RbInSe2 in C2/c / r²SCAN+rVV10 / mean Bader charge on rubidium atoms: 0.82 e / mean Bader charge on indium atoms: 1.13 e / mean Bader charge on selenium atoms: -0.98 e
WBaF7 in P21/m, #11 / r²SCAN+U / mean Bader charge on barium atoms: 1.80 e / mean Bader charge on tungsten atoms: 3.19 e / mean Bader charge on fluorine atoms: -0.71 e
Ga4Pd2RuY in R-3m, #166 / r²SCAN / mean Bader charge on yttrium atoms: 1.67 e / mean Bader charge on ruthenium atoms: -0.63 e / mean Bader charge on palladium atoms: -0.82 e / mean Bader charge on gallium atoms: 0.15 e
Tl2AgMnBr6 in C2/m / r²SCAN+U+rVV10 / mean Bader charge on thallium atoms: 0.74 e / mean Bader charge on silver atoms: 0.63 e / mean Bader charge on manganese atoms: 1.38 e / mean Bader charge on bromine atoms: -0.58 e
KV3O12Se2 in P63, #173 / r²SCAN / mean Bader charge on potassium atoms: 0.92 e / mean Bader charge on vanadium atoms: 2.32 e / mean Bader charge on selenium atoms: 2.15 e / mean Bader charge on oxygen atoms: -1.02 e
Ga2InCa8 in C2/m, #12 / r²SCAN / mean Bader charge on calcium atoms: 1.18 e / mean Bader charge on indium atoms: -3.28 e / mean Bader charge on gallium atoms: -3.10 e
Sn2PtCa in Cmcm, #63 / r²SCAN / mean Bader charge on calcium atoms: 1.39 e / mean Bader charge on platinum atoms: -1.49 e / mean Bader charge on tin atoms: 0.05 e
orthorhombic CoTmO3 / r²SCAN+U / mean Bader charge on thulium atoms: 2.21 e / mean Bader charge on cobalt atoms: 1.49 e / mean Bader charge on oxygen atoms: -1.24 e
BeCsAsO4 in Pna21, #33 / r²SCAN / mean Bader charge on cesium atoms: 0.89 e / mean Bader charge on beryllium atoms: 1.77 e / mean Bader charge on arsenic atoms: 2.88 e / mean Bader charge on oxygen atoms: -1.39 e
Y3SbS2 in P-3m1, #164 / r²SCAN / mean Bader charge on yttrium atoms: 1.72 e / mean Bader charge on antimony atoms: -1.75 e / mean Bader charge on sulfur atoms: -1.71 e
beta-WLa2O6 in P212121, #19 / r²SCAN / mean Bader charge on lanthanum atoms: 2.21 e / mean Bader charge on tungsten atoms: 3.11 e / mean Bader charge on oxygen atoms: -1.25 e
Au5Cu4V in P4/mmm, #123 / r²SCAN / mean Bader charge on vanadium atoms: 1.11 e / mean Bader charge on copper atoms: 0.35 e / mean Bader charge on gold atoms: -0.50 e
Pd3IrY2Ge4 in P-4m2, #115 / r²SCAN / mean Bader charge on yttrium atoms: 1.79 e / mean Bader charge on iridium atoms: -1.01 e / mean Bader charge on palladium atoms: -0.86 e / mean Bader charge on germanium atoms: 0.00 e
IrRhCa in Imma, #74 / r²SCAN / mean Bader charge on calcium atoms: 1.36 e / mean Bader charge on rhodium atoms: -0.56 e / mean Bader charge on iridium atoms: -0.80 e
Ti2Pd3Cu2 in C2/m / r²SCAN / mean Bader charge on titanium atoms: 1.46 e / mean Bader charge on palladium atoms: -0.69 e / mean Bader charge on copper atoms: -0.43 e
CrCaAs2 in R-3m, #166 / r²SCAN / mean Bader charge on calcium atoms: 1.40 e / mean Bader charge on chromium atoms: 1.00 e / mean Bader charge on arsenic atoms: -1.20 e